Simulation summary

formula; case; functional; substitutional energy [eV]
2H-GaP; point defect Rh_Ga, substituted fraction x = 1/18; MACE-MPA-0 (machine-learned potential); 0.81